Calculations on ZrVCr₄ in F4̄3m with DFT-LDA yield a unit cell volume of 312.2 Å³, a number of atoms in the cell of 24 and a volume per atom of 13.01 Å³.
Calculations on Co₂Ga₉ in P2₁/c with r²SCAN yield a unit cell volume of 333.3 Å³ and a number of formula units Z of 2.
Calculations on Sr₂Ni₄SbAs₃ in P4̄m2 with r²SCAN yield a conventional cell volume of 180.4 Å³ and a number of atoms in the cell of 10.
Calculations on MnZr₃(P₂O₇)₄ in P1 with r²SCAN yield a unit cell volume of 552.4 Å³ and a number of formula units Z of 1.
Calculations on ScBi₂TiO₆ in R3 with GGA-PBE yield a conventional cell volume (hexagonal axes) of 398.2 Å³ and a number of formula units Z of 3.
Calculations on Ba₂PbSnSe₃S in Pm with PET-OMat-S (machine-learned potential) yield a cell volume of 262.2 Å³ and a number of formula units Z of 1.
With r2SCAN+rVV10, we obtain for Ge₃MoSe₆ in P1 a volume of the conventional unit cell (Z = 8) of 2024 Å³.
Calculations on 1T-niobium disulfide in P3̄m1 with GFN1-xTB (tight binding) yield a cell volume V (3 atoms) of 46.00 Å³.
Calculations on D022 TaAl3 in I4/mmm with PET-OMat-S (machine-learned potential) yield a volume of the unit cell of 128.0 Å³ and a number of formula units Z of 2.
With r2SCAN+rVV10, we obtain for Sb in Cmce a unit cell volume of 255.4 Å³ and a number of atoms in the cell of 8.
With optB88-vdW, we obtain for Pt₂Ag in I4/mmm a cell volume of 97.71 Å³, a number of formula units Z of 2 and a volume per atom of 16.29 Å³.
With r²SCAN, we obtain for MoOsIr in Ama2 a cell volume of 174.4 Å³ and a number of atoms in the cell of 12.
Calculations on Ag₃SbO₄ in P4̄3n with PET-OMat-S (machine-learned potential) yield a unit cell volume (Z = 2) of 255.8 Å³ and a volume per atom of 15.99 Å³.
With GGA-PBEsol, we obtain for VMnIn in I4mm a unit-cell volume of 86.11 Å³, a number of atoms in the cell of 6 and a volume per atom of 14.35 Å³.
With GGA-PBEsol, we obtain for CdHgGe₂P₃As in P1 a volume of the conventional unit cell of 182.7 Å³ and a number of formula units Z of 1.
Calculations on TaNi₂Ge₃ in P4/mmm with HSE yield a conventional cell volume of 83.59 Å³ and a number of formula units Z of 1.
Calculations on Fe₁₁CoB₂₄ in Cmc2₁ with r²SCAN yield a unit cell volume of 1020 Å³, a number of formula units Z of 4 and a volume per atom of 7.080 Å³.
Calculations on CsSrCO3F in P-6m2 with SevenNet-l3i5 (machine-learned potential) yield a unit cell volume of 127.5 Å³ and a number of atoms in the cell of 7.
With HSE, we obtain for V3WTi2C6 in P-3m1 a conventional cell volume (Z = 1) of 112.1 Å³ and a volume per atom of 9.345 Å³.
With r²SCAN, we obtain for aluminum niobate in P2/c a unit cell volume (Z = 2) of 120.4 Å³ and a volume per atom of 10.03 Å³.
With PET-OMat-S (machine-learned potential), we obtain for Hg₂SeTe in R3m a cell volume V (hexagonal axes) of 406.8 Å³ and a number of formula units Z of 3.
With r²SCAN, we obtain for Na2CaNpO4 in P2/m a unit cell volume of 113.1 Å³, a number of formula units Z of 1 and a volume per atom of 14.14 Å³.
Calculations on YMg₂Pt in Cmcm with revTPSS yield a unit cell volume (Z = 4) of 345.4 Å³ and a volume per atom of 21.59 Å³.
Calculations on CuScO2 in R-3m with vdW-DF-C09 yield a unit-cell volume (hexagonal axes) of 127.8 Å³, a number of atoms in the cell of 12 and a volume per atom of 10.65 Å³.
With HSE06+D3, we obtain for DyBiSe₃ in R3m a cell volume (hexagonal axes) of 402.3 Å³ and a number of atoms in the cell of 15.
With PET-MAD-S 1.6+D3(BJ) (machine-learned potential), we obtain for Ra₂SrS₃ in Immm a conventional cell volume of 388.9 Å³ and a number of formula units Z of 2.
With r2SCAN+rVV10, we obtain for Fr2Mg2Po3 in C2/m a conventional cell volume (14 atoms) of 611.5 Å³.
With GGA-PBEsol, we obtain for YInSc2O6 in R32 a volume of the conventional unit cell (hexagonal axes, 30 atoms) of 366.7 Å³.
Calculations on Hf₂TiZrN₄ in P2/m with r2SCAN+SOC yield a unit cell volume of 90.08 Å³ and a number of formula units Z of 1.
With GGA-PBEsol, we obtain for Y3ScGe4 in Cm a unit-cell volume of 339.5 Å³ and a number of atoms in the cell of 16.
Calculations on Ga₂Al₅P₅S₃ in Pmc2₁ with r2SCANh yield a cell volume of 633.9 Å³ and a number of atoms in the cell of 30.
Calculations on TlGe24Si11O71F in P1 with r²SCAN yield a unit cell volume of 1635 Å³ and a number of formula units Z of 1.